| Crystal | Space group | Theory | Result |
|---|---|---|---|
| Sr3Y2P4 | R3 | DFT (r2SCAN) | unit-cell volume (hexagonal axes) 2153 Å³; number of atoms in the cell 81 |
| Heusler CuAuZn2 | - | DFT-PBE | unit cell volume (16 atoms) 235.9 Å³ |